Simulation summary

CdPbSiS4 (space group Fdd2) / r2SCAN+rVV10 / volume of the unit cell: 5291 Å³ / number of formula units Z: 32 / volume per atom: 23.62 Å³
AgCNi3 (space group Pm-3m) / PBEsol / volume of the unit cell: 54.03 Å³ / number of formula units Z: 1